First-principles data

MACE-MPA-0 (machine-learned potential) gives Sr3CaS4 [Cmmm] a unit cell volume (16 atoms) of 427.3 Å³.